When tetragonal Li₂Mg₃Ir₂Al [P-4m2] is calculated with DFT (r2SCAN), the ε2^inter(0.5 eV) is 62, the ε2^inter(0.75 eV) is 32, the ε2^inter(1 eV) is 37, the ε2^inter(1.25 eV) is 28, the ε2^inter(1.5 eV) is 20 and the ε2^inter(2 eV) is 14.